Simulation summary

crystal, symmetry, system, theory, remark, result
BaAg2S2, P-3m1, F on the S site, r2SCAN with HSE06 band edges, further charges may be stable, (+1/−1) CTL above the VBM 1.87 eV; (+1/−1) CTL below the CBM 0.10 eV
C3H4BN2Cl3, P-1, "H-site vacancy, site 2i at 0.45 0.73 0.86", r2SCAN+rVV10 with HSE06 band edges, further charges may be stable, (+1/0) CTL above the VBM 2.04 eV; (+1/0) CTL below the CBM 3.65 eV; (0/−1) CTL above the VBM 2.69 eV; (0/−1) CTL below the CBM 3.00 eV
α-Al2O3, R-3c, Ca on Al's site next to a vacancy of Al, r2SCAN, Ca_Al–v_Al can rearrange into a lower defect, (−2/−3) CTL above the VBM 1.36 eV
MgP2, P43212, "S on the P site, site 8b at 0.02 0.02 0.63", r2SCAN with HSE06 band edges, -, (+1/0) CTL above the VBM 1.39 eV; (+1/0) CTL below the CBM 0.76 eV; (0/−1) CTL above the VBM 1.47 eV; (0/−1) CTL below the CBM 0.68 eV
CoSbS3, Pnma, Co on Sb's site, HSE06, -, (0/−1) CTL above the VBM 0.05 eV; (0/−1) CTL below the CBM 1.01 eV; (−1/−2) CTL above the VBM 0.75 eV; (−1/−2) CTL below the CBM 0.30 eV
monoclinic HfO2, -, pair made of Sr on the Hf site and W on the Hf site, r2SCAN, -, (0/−1) CTL above the VBM 2.73 eV; (−1/−2) CTL above the VBM 3.32 eV; (−2/−3) CTL above the VBM 4.74 eV
β-Ga2O3, C2/m, Al on Ga's site next to interstitial Ga, PBE0, -, (+3/+1) CTL above the VBM 4.02 eV
KNaLaNbO5, P4/nmm, Zr on the La site, r2SCAN with HSE06 band edges, further charges may be stable, (+1/0) CTL above the VBM 4.40 eV; (+1/0) CTL below the CBM 0.67 eV; (0/−1) CTL above the VBM 4.73 eV; (0/−1) CTL below the CBM 0.34 eV
ordered Ba0.8Sr0.2O, I4/m, "N on the O site, site 2b at 0 0 0.5", r2SCAN with HSE06 band edges, -, (0/−1) CTL above the VBM 2.25 eV; (0/−1) CTL below the CBM 1.23 eV
ordered Mg0.5Hg0.25Cd0.25Se, I-42m, Al on the Mg site, HSE06, -, (+1/0) CTL above the VBM 1.96 eV; (+1/0) CTL below the CBM 0.02 eV
YAlTeO6, P-31c, Sb on Te's site, r2SCAN with HSE06 band edges, further charges may be stable, (0/−1) CTL above the VBM 1.57 eV; (0/−1) CTL below the CBM 4.07 eV
palmierite-type Ba3(PO4)2, -, "La on the Ba site, site 3a at 0 0 0", HSE06, -, (+1/−1) CTL above the VBM 5.96 eV; (+1/−1) CTL below the CBM 1.04 eV; (−1/−3) CTL above the VBM 6.01 eV; (−1/−3) CTL below the CBM 0.99 eV